Simulation summary

Calculations on tetragonal CaY<sub>3</sub>Zn<sub>4</sub> (space group P4/mmm) with DFT-r2SCAN yield a DOS at the Fermi level of 0.58 per eV per atom.
Calculations on Rh3Zn3Sb (space group R-3m) with DFT-r2SCAN yield a DOS at the Fermi level of 0.49 per eV per atom.